With PBEsol, we obtain for CoPt₃Al₄ (space group R3, rhombohedral) a unit-cell volume (hexagonal axes, Z = 3) of 332.3 Å³.

With r2SCAN, we obtain for Ga₄SiC₄ (space group P6₃mc, hexagonal) a volume of the unit cell of 214.5 Å³ and a number of formula units Z of 2.

Calculations on BaNi₂ (space group P6/mmm, hexagonal) with r2SCAN yield a conventional cell volume (Z = 1) of 64.86 Å³.

With r2SCAN, we obtain for CaIrSi (space group P2₁3, cubic) a volume of the conventional unit cell (12 atoms) of 252.7 Å³.

With GFN1-xTB (tight binding), we obtain for SnGe (space group Cm, monoclinic) a cell volume V of 328.3 Å³ and a number of formula units Z of 8.

With r2SCAN+U+rVV10, we obtain for CuMnCl5 (space group C2/c) a volume of the conventional unit cell of 633.1 Å³ and a number of atoms in the cell of 28.

Calculations on CuBr2 (space group P4/mmm) with PBE+D3(BJ) yield a unit-cell volume (3 atoms) of 88.79 Å³.

Calculations on Pb₃CdSe₂Te₂ (space group R3̄m, rhombohedral) with HSE03 yield a unit cell volume (hexagonal axes, Z = 3) of 724.0 Å³.

Calculations on gamma-magnesium orthosilicate with LDA yield a volume of the conventional unit cell of 514.8 Å³, a number of atoms in the cell of 56 and a volume per atom of 9.194 Å³.

Calculations on In₂₄IrAs₇Se₄₈ (space group P1, triclinic) with r2SCAN+rVV10 yield a cell volume (80 atoms) of 2181 Å³.

With PBEsol, we obtain for Cr₅Ga₃ (space group I4/mcm, tetragonal) a volume of the unit cell (Z = 4) of 404.5 Å³ and a volume per atom of 12.64 Å³.

With r2SCAN, we obtain for ThTcPO (space group P4/nmm, tetragonal) a unit cell volume (8 atoms) of 131.8 Å³.

Calculations on InGaS₂ (space group P6₃mc, hexagonal) with r2SCAN+rVV10 yield a unit cell volume of 191.2 Å³ and a number of formula units Z of 2.

Calculations on RhSbSe (space group Pca2₁, orthorhombic) with r2SCAN yield a unit-cell volume of 241.2 Å³ and a number of formula units Z of 4.

With PBE+U, we obtain for LiNi₂SbO₄ (space group P4/nmm, tetragonal) a cell volume V of 208.2 Å³, a number of atoms in the cell of 16 and a volume per atom of 13.01 Å³.

Calculations on Rb₂InBiI₆ (space group Fm3̄m, cubic) with r2SCAN-L yield a cell volume (40 atoms) of 1973 Å³ and a volume per atom of 49.33 Å³.

With PBEsol, we obtain for AcMg2Si2 (space group P4/mmm) a cell volume V (Z = 1) of 111.4 Å³ and a volume per atom of 22.29 Å³.

Calculations on Zn₈Hf₁₂N₉ (space group P3̄, trigonal) with r2SCAN yield a unit-cell volume (Z = 1) of 397.3 Å³.

With LDA, we obtain for InGaCdO₄ (space group R3m, rhombohedral) a unit-cell volume (hexagonal axes, Z = 3) of 263.3 Å³.

With MACE-MPA-0 (machine-learned potential), we obtain for HfFeRhIn (space group F4̄3m, cubic) a volume of the conventional unit cell (16 atoms) of 260.9 Å³.

Calculations on Ag₁₆BiAl₁₅Se₈S₂₄ (space group P1, triclinic) with r2SCANh yield a volume of the conventional unit cell of 1430 Å³ and a number of formula units Z of 1.

With r2SCAN, we obtain for WPt (space group P1̄, triclinic) a cell volume V of 61.50 Å³ and a number of atoms in the cell of 4.

Calculations on Co₂Cu₃Au₃ (space group P2/m, monoclinic) with MACE-MPA-0 (machine-learned potential) yield a cell volume V (Z = 1) of 114.4 Å³ and a volume per atom of 14.30 Å³.

Calculations on PdCo₂Ge₂ (space group P4/mbm, tetragonal) with r2SCAN yield a cell volume V of 126.7 Å³ and a number of formula units Z of 2.